Task: estimate the r2SCAN meta-GGA result for Y5Sc3Se8 (R-3m).
Answer: permittivity at 633 nm (ε1) -4.7 and permittivity at 633 nm (ε2) 2.4

Task: estimate the r2SCAN meta-GGA result for Cu2Zn3Ga (C2/m).
Answer: permittivity at 633 nm (ε1) -6.4 and permittivity at 633 nm (ε2) 27

Q: What does r2SCAN meta-GGA give for BaMgAgAs2 (I-4m2)?
A: The permittivity at 633 nm (ε1) is 5.7 and the permittivity at 633 nm (ε2) is 6.3.

Task: estimate the r2SCAN meta-GGA result for SrGa2Ge (Pnma).
Answer: permittivity at 633 nm (ε1) -0.70 and permittivity at 633 nm (ε2) 26